DFT results

formula & symmetry & method & remark & result \\
\hline
In2(BF4)F & P-1 & r²SCAN & - & unit-cell volume 270.4 Å³; number of formula units Z 2; volume per atom 16.90 Å³ \\
Ti2RuAl & P4/mmm & LDA & - & volume of the conventional unit cell (Z = 1) 57.99 Å³; volume per atom 14.50 Å³ \\
wurtzite GaSb & P6_3mc & PBE+D3 & - & volume of the unit cell 118.5 Å³; number of atoms in the cell 4 \\
HfZr3O8 & Pmm2 & LDA & - & cell volume V 128.9 Å³; number of formula units Z 1 \\
C12H10N4 & P21/c & r2SCAN+rVV10 & - & unit-cell volume (Z = 2) 498.7 Å³; volume per atom 9.590 Å³ \\
La4YC10 & Fmmm & r²SCAN & - & cell volume (60 atoms) 991.2 Å³ \\
InB4P3As2 & Imm2 & GFN1-xTB (tight binding) & - & unit cell volume (Z = 2) 291.1 Å³ \\
Sc5Al2N7 & R-3m & PET-MAD-S 1.6 (machine-learned potential) & - & unit cell volume (hexagonal axes) 436.8 Å³; number of formula units Z 3; volume per atom 10.40 Å³ \\
PdNiSn4 & P4/mmm & PET-OMat-S (machine-learned potential) & - & unit-cell volume 133.4 Å³; number of formula units Z 1 \\
LaYAuGe & Amm2 & PET-MAD-S 1.6 (machine-learned potential) & - & volume of the unit cell (8 atoms) 207.9 Å³ \\
LiFeI4 & P2/m & rev-vdW-DF2 & - & unit cell volume (Z = 1) 184.9 Å³; volume per atom 30.82 Å³ \\
NdCd & Pm-3m & HISS & doubtful: the run may have ended in a false, metastable or unconverged electronic or spin state & unit cell volume 66.05 Å³; number of formula units Z 1 \\